## Zr2Ni2In in No. 65
DFT (r2SCAN) results
E_above_hull: 33 meV/atom
cohesive energy per atom: 5.13 eV per atom
N(E_F): 0.63 per eV per atom
bare Sommerfeld coefficient: 7.45 mJ/(mol K²)
ρ_calc: 7.81 g/cc

## Y3Mg3IrPt2 in P-62m
DFT (r2SCAN) results
E_above_hull: 10 meV/atom
cohesive energy per atom: 4.90 eV per atom
N(E_F): 0.60 per eV per atom
bare Sommerfeld coefficient: 12.78 mJ/(mol K²)
ρ_calc: 8.08 g/cc
heat of formation with spin-orbit effects included: -0.888 eV per atom